Calculated properties

Compound	Space group	Functional	Remark	Result
FePt2Zn	P4/mmm	MACE-MPA-0 (machine-learned potential)	-	unit cell volume (Z = 1) 57.39 Å³; volume per atom 14.35 Å³
Lu2CoRu5B4	Cmmm	PBEsol	-	unit cell volume 295.8 Å³; number of formula units Z 2
triclinic magnesium iron chromium oxide (Mg₃FeCr₈O₁₆)	P1, triclinic	r²SCAN+U	-	unit cell volume (Z = 1) 292.0 Å³
BeSiN2	P-42c	r²SCAN	-	unit cell volume 132.8 Å³; number of atoms in the cell 16
orthorhombic intermetallic LaIrPd	Imma, orthorhombic	PBEsol	-	unit cell volume 225.3 Å³; number of atoms in the cell 12; volume per atom 18.77 Å³
rhombohedral cadmium beryllium zinc telluride (Cd₂Be₂ZnTe₅)	R3m, rhombohedral	r²SCAN	-	unit cell volume (hexagonal axes, 30 atoms) 861.3 Å³
monoclinic GeK₆PbSe₆	Cm, monoclinic	WC	-	unit cell volume 906.8 Å³; number of atoms in the cell 28
rhombohedral Ba₃O₆Se	R3̄, rhombohedral	SCAN+rVV10	-	unit cell volume (hexagonal axes) 470.1 Å³; number of formula units Z 3
tetragonal intermetallic CaCoNiGa₂	P4₂/mmc, tetragonal	MACE-MPA-0 (machine-learned potential)	-	unit cell volume 171.3 Å³; number of formula units Z 2; volume per atom 17.13 Å³
rhombohedral indium gallium phosphide (InGa₆P₇)	R3m, rhombohedral	GFN1-xTB (tight binding)	-	unit cell volume (hexagonal axes) 958.6 Å³; number of formula units Z 3; volume per atom 22.82 Å³
rhombohedral lutetium indium gallium oxide (LuInGa₂O₆)	R3, rhombohedral	PBEsol	-	unit cell volume (hexagonal axes) 333.2 Å³; number of formula units Z 3
monoclinic platinum palladium selenide (PtPdSe₄)	C2/m, monoclinic	r²SCAN+D3(BJ)-ATM	-	unit cell volume 245.7 Å³; number of formula units Z 2; volume per atom 20.48 Å³
orthorhombic sodium cobalt aluminum oxide (Na₄CoAl₂O₆)	Pnnm, orthorhombic	PBE+U	-	unit cell volume 394.9 Å³; number of atoms in the cell 26
monoclinic zirconium selenide (ZrSe₄)	C2/c, monoclinic	r²SCAN+rVV10	-	unit cell volume (40 atoms) 1084 Å³; volume per atom 27.09 Å³
hexagonal niobium monosulfide	P6̄m2, hexagonal	PET-OMat-S (machine-learned potential)	-	unit cell volume 31.68 Å³; number of formula units Z 1; volume per atom 15.84 Å³
WMnNi6	P4/mmm	r²SCAN	-	unit cell volume (8 atoms) 91.52 Å³
trigonal copper scandium sulfide (CuScS₂)	P3m1, trigonal	r²SCANh	-	unit cell volume 72.72 Å³; number of atoms in the cell 4; volume per atom 18.18 Å³
trigonal vanadium tungsten aluminum carbide (V₃WAl₂C₂)	P3m1, trigonal	r²SCAN	-	unit cell volume (Z = 1) 97.44 Å³
tetragonal scandium nickel phosphide (ScNi₂P₂)	I4/mmm, tetragonal	r²SCAN	-	unit cell volume (Z = 2) 129.0 Å³; volume per atom 12.90 Å³
rhombohedral AlAsInP	R3m, rhombohedral	PBEsol	-	unit cell volume (hexagonal axes) 578.0 Å³; number of formula units Z 6
tetragonal AuK₅O₂Te	P4/mmm, tetragonal	PET-OMAD-S (machine-learned potential)	-	unit cell volume (9 atoms) 261.2 Å³
rhombohedral rubidium thallium barium iodide (Rb₃Tl₃BaI₈)	R3̄m, rhombohedral	r²SCAN+rVV10	-	unit cell volume (hexagonal axes) 2174 Å³; number of atoms in the cell 45
cubic intermetallic MnZn₃	Pm3̄m, cubic	r²SCAN	not the ground state; doubtful	unit cell volume (4 atoms) 55.71 Å³
rhombohedral perovskite potassium niobate	-	LDA	-	unit cell volume (hexagonal axes) 186.2 Å³; number of atoms in the cell 15
Cu2CdSiS4	Ama2	r²SCAN	-	unit cell volume 638.6 Å³; number of formula units Z 4; volume per atom 19.96 Å³
HfTiMoS6	R3	LDA	doubtful	unit cell volume (hexagonal axes, 27 atoms) 477.4 Å³
rhombohedral intermetallic Cr₃Ru₄Zn	R3̄m, rhombohedral	PBEsol	-	unit cell volume (hexagonal axes, Z = 3) 305.9 Å³
tetragonal lead tetrafluoride	I4/mmm, tetragonal	r²SCAN+rVV10	-	unit cell volume 141.6 Å³; number of formula units Z 2
monoclinic yttrium aluminum silicide (Y₄AlSi₄)	C2/m, monoclinic	r²SCAN	-	unit cell volume (18 atoms) 377.6 Å³; volume per atom 20.98 Å³
trigonal AlBGa₂P₄	P3m1, trigonal	PBEsol	-	unit cell volume 144.0 Å³; number of formula units Z 1
tetragonal intermetallic Ba₂In₅Al₃	P4̄m2, tetragonal	PBEsol	-	unit cell volume 265.5 Å³; number of formula units Z 1; volume per atom 26.55 Å³
NiNbTe2	Pmna	r²SCAN	-	unit cell volume (16 atoms) 381.1 Å³; volume per atom 23.82 Å³